Simulation summary

Within PET-OMat-S (machine-learned potential), La3MnFeSb3O14 [R-3m, no. 166] is found to have a cell volume (hexagonal axes) of 901.8 Å³, a number of formula units Z of 3 and a volume per atom of 13.66 Å³.